{"compound": "Ru2AlSi (ruthenium aluminum silicide)", "space_group": "Fm-3m", "method": "linear response in PBEsol", "dimensionless e-ph coupling constant": 0.32}
{"compound": "NbFeP", "space_group": "Pnma", "method": "r2SCAN", "G-modulus [GPa]": 150, "Young modulus [GPa]": 379}
{"compound": "Y-Co-Ag-Bi compound Y2CoAgBi2", "space_group": "R3m", "system": "(11-20) surface, 7.0 Å film", "method": "PBE", "remark": "doubtful: it includes the strain energy of another functional's geometry", "surface energy [J/m²]": 0.85}
{"compound": "Nb-Mo-Al compound NbMoAl10", "space_group": "R-3", "system": "neutral Mo-on-Nb antisite, 48-atom cell", "method": "PBEsol", "near-Fermi-level density of states (DOS, window half-width ≈ 0.4 eV) [states/eV per atom]": 0.227}
{"compound": "Zr-W-Re compound ZrWRe2", "space_group": "Fm-3m", "method": "r2SCAN", "magnetization M [μ_B/atom]": 0.00}
{"compound": "rock-salt YSe", "space_group": "Fm-3m", "method": "r2SCAN+rVV10, for the best-conducting or the mean polarisation", "lowest plasmon energy for the electric field along the most conductive direction or averaged over directions [eV]": 2.80}
{"compound": "potassium hexafluorobismuthate (KBiF6)", "space_group": "P4_2/mcm", "method": "HSE06", "calculated minimum direct energy gap [eV]": 5.36}
{"compound": "TbBS3", "space_group": "Pna2_1", "method": "r2SCAN", "remark": "without LO-TO splitting", "maximum zone-center phonon frequency (no LO-TO splitting) [1/cm]": 881}